Simulation summary

Crystal & Symmetry & Theory & Result \\
\hline
TiWMoSi6 & Fmm2, no. 42 & r2SCAN & unit cell volume (Z = 4) 488.6 Å³ \\
Y2CSe & R-3m, no. 166 & r2SCAN & unit cell volume (hexagonal axes, Z = 3) 242.5 Å³ \\
Ag2SiTe3 & Cc, no. 9 & MACE-MPA-0 (machine-learned potential) & unit cell volume 754.0 Å³; number of atoms in the cell 24; volume per atom 31.42 Å³ \\
K2BaCu3As3 & P-62m, no. 189 & r2SCAN+rVV10 & unit cell volume 217.3 Å³; number of formula units Z 1; volume per atom 24.15 Å³ \\
Ba2Bi3 & C2/m & r2SCAN & unit cell volume 393.6 Å³; number of formula units Z 2; volume per atom 39.36 Å³ \\
Co2NiIn3 & C2/m & PET-OMat-S (machine-learned potential) & unit cell volume (12 atoms) 192.3 Å³ \\
Zr4InGeN2 & P-6m2, no. 187 & WC & unit cell volume (8 atoms) 131.5 Å³ \\
BeZn3S4 & P-43m, no. 215 & PET-MAD-S 1.6 (machine-learned potential) & unit cell volume 145.4 Å³; number of atoms in the cell 8 \\
Hf2RuNi & P4/mmm, no. 123 & PBE & unit cell volume 66.52 Å³; number of formula units Z 1 \\
Ni2Co3Al3 & P4mm, no. 99 & PBEsol & unit cell volume 92.59 Å³; number of atoms in the cell 8 \\
silver bismuth sulfide & I41/amd, no. 141 & r2SCAN & unit cell volume 359.7 Å³; number of formula units Z 4 \\
SrMgSnSe4 & Fdd2, no. 43 & LDA & unit cell volume 6050 Å³; number of atoms in the cell 224; volume per atom 27.01 Å³ \\
Cs2LiGaH4F2 & C2/m, no. 12 & LDA & unit cell volume (Z = 2) 293.3 Å³ \\
InAs & P42/mnm & r2SCAN & unit cell volume (Z = 4) 240.3 Å³ \\
Pt3PdSe8 & R-3m, no. 166 & rev-vdW-DF2 & unit cell volume (hexagonal axes) 807.3 Å³; number of atoms in the cell 36; volume per atom 22.42 Å³ \\
diiron arsenide & P4/nmm, no. 129 & PBE+D3 & unit cell volume (Z = 2) 73.92 Å³ \\
nickel monosilicide & Fm-3m, no. 225 & GFN1-xTB (tight binding) & unit cell volume (8 atoms) 116.0 Å³ \\
Ga2PSe & P-3m1, no. 164 & r2SCAN+rVV10 & unit cell volume (Z = 2) 179.5 Å³ \\
BaSrF2I2 & R-3m, no. 166 & PBEsol & unit cell volume (hexagonal axes) 568.7 Å³; number of atoms in the cell 18; volume per atom 31.59 Å³ \\
PdThS2 & Pnma, no. 62 & r2SCAN & unit cell volume 341.4 Å³; number of atoms in the cell 16 \\
LiSr2O6I & R-3, no. 148 & LDA & unit cell volume (hexagonal axes) 363.4 Å³; number of atoms in the cell 30 \\
Na2Co(CO3)(SO4) & P21 & r2SCAN+U & unit cell volume 307.4 Å³; number of formula units Z 2 \\
Mg2ZnCdIn2 & P-4m2, no. 115 & HSE12s & unit cell volume 144.2 Å³; number of formula units Z 1 \\
RuNi3Al4 & P4/mmm, no. 123 & HSE06 & unit cell volume 97.40 Å³; number of formula units Z 1 \\